crystal; space group; functional; result
Al1 Nb1 O6 Pb2; P4/mmm; PBEsol; "unit cell volume 121.2 Å³; number of formula units Z 1"
Ag2 Hg1 S3 Se1 Sn1; Cm; HSE06; "unit cell volume (16 atoms) 411.4 Å³; volume per atom 25.71 Å³"
Hg1 Se3 Sn2; I4/mmm; PET-OMat-S (machine-learned potential); "unit cell volume 320.4 Å³; number of formula units Z 2"
C1 Cr2 Ga1 Mn1; P4/mmm; r2SCAN; "unit cell volume (Z = 1) 63.50 Å³; volume per atom 12.70 Å³"
Cl6 Cs2 Ge1; Fm-3m; r2SCAN; "unit cell volume 1102 Å³; number of formula units Z 4; volume per atom 30.61 Å³"
BiSbAs2; R3m; PBEsol+D3; unit cell volume (hexagonal axes, Z = 3) 314.7 Å³
Br6 Ca2 Sr1; P-62m; PET-MAD-S 1.6 (machine-learned potential); unit cell volume (9 atoms) 256.2 Å³
Nb1 O5 Ta1; Pmc21; PBEsol; "unit cell volume 242.1 Å³; number of formula units Z 2"
Ca3 Li3 Pd2 Rh1; P-62m; BEEF-vdW; unit cell volume (Z = 1) 191.2 Å³
Au2 Pd2 Zn1; I4/mmm; PET-OMAD-S (machine-learned potential); unit cell volume (Z = 2) 151.3 Å³
Pa1 Rb2 Se6 Ta1; P63mc; r²SCAN+rVV10; "unit cell volume 619.4 Å³; number of formula units Z 2"
C-type Lu2Si2O7; -; r2SCAN; unit cell volume (22 atoms) 277.5 Å³
Nb1 S4 V1; C2/m; HSE06+D3(BJ); "unit cell volume (Z = 4) 416.1 Å³; volume per atom 17.34 Å³"
MnPt2; Pnma; PBEsol; "unit cell volume 171.6 Å³; number of atoms in the cell 12; volume per atom 14.30 Å³"
Cu1 Ni4 Ru5; P4/mmm; PBEsol; unit cell volume (Z = 1) 120.4 Å³
Pt4Cu2InGa; I4/mmm; OFR2; "unit cell volume 232.9 Å³; number of atoms in the cell 16; volume per atom 14.55 Å³"
C1 Cu1 Ga1 La1 Os2; P4mm; HSE06; "unit cell volume 93.89 Å³; number of formula units Z 1; volume per atom 15.65 Å³"
Be1 Cd1 Te4 Zn2; P-42m; PBEsol; "unit cell volume (8 atoms) 222.3 Å³; volume per atom 27.79 Å³"
Mn2 Ni1 Sn3; Cmmm; HSE06; "unit cell volume 245.3 Å³; number of formula units Z 2"
Cu4 Fe1 S4; I-42m; PBEsol; "unit cell volume 288.6 Å³; number of formula units Z 2"
Ca1 F4 Mg1; C2/c; r²SCAN+rVV10; "unit cell volume 289.0 Å³; number of atoms in the cell 24"
Ag3 S4 Tl1 Zr1; P-43m; PBEsol; "unit cell volume (9 atoms) 233.9 Å³; volume per atom 25.99 Å³"
Ba4 Ca2 Ge1 Sn1 Te8; C2/m; MACE-MPA-0 (machine-learned potential); "unit cell volume 1200 Å³; number of formula units Z 2"
Al1 Cu1 O1 S1; P2/m; PBEsol; "unit cell volume 103.6 Å³; number of atoms in the cell 8"